Compound  Symmetry  Method  Largest lasting moment of a d shell in the paramagnet [μB]  Largest instantaneous moment of a d shell [μB]
Gd2MoO2  No. 139  PBEsol+DMFT  4.083  4.196